Task: estimate the PBEsol result for HgZnTe2 (space group I-42d, no. 122).
Answer: unit cell volume 495.0 Å³, number of formula units Z 4 and volume per atom 30.94 Å³

Q: What does PBE give for YTaO4 (yttrium tantalate) (space group I-4m2, no. 119)?
A: The unit cell volume is 179.9 Å³ and the number of formula units Z is 2.

Task: estimate the HSE06 result for VMo2S4 (space group C2/m, no. 12) (remark: not the ground state).
Answer: unit cell volume 231.2 Å³ and number of formula units Z 2

Q: What does r2SCAN+U+rVV10 give for NaTl2MoCl6 (space group R-3m)?
A: The unit cell volume (hexagonal axes, 60 atoms) is 1628 Å³.

Q: What does PBE give for Hf2ZrSnO8 (space group I-42m, no. 121)?
A: The unit cell volume is 276.2 Å³ and the number of formula units Z is 2.

Task: estimate the MACE-MPA-0 (machine-learned potential) result for Pd4Ni2Sn2Ge (space group Pm, no. 6).
Answer: unit cell volume 143.5 Å³, number of atoms in the cell 9 and volume per atom 15.95 Å³

Task: estimate the r2SCAN+rVV10 result for Zn(OH)2 (space group P212121).
Answer: unit cell volume 205.6 Å³, number of formula units Z 4 and volume per atom 10.28 Å³

Q: What does r2SCAN+U+rVV10 give for Ni2Ge(BO3)2 (space group R-3, no. 148)?
A: The unit cell volume (hexagonal axes, 33 atoms) is 333.6 Å³.

Task: estimate the r²SCAN result for W2B7 (space group P63/mmc, no. 194).
Answer: unit cell volume (18 atoms) 152.3 Å³

Task: estimate the r2SCAN+rVV10 result for Fr2PuO3 (space group Cmc21, no. 36).
Answer: unit cell volume (24 atoms) 583.0 Å³

Q: What does r²SCAN give for LiAuGa2S4 (space group I-4, no. 82)?
A: The unit cell volume is 328.3 Å³, the number of formula units Z is 2 and the volume per atom is 20.52 Å³.

Task: estimate the vdW-DF3-opt2 result for CoPb8 (space group P-62m, no. 189).
Answer: unit cell volume (9 atoms) 250.4 Å³ and volume per atom 27.83 Å³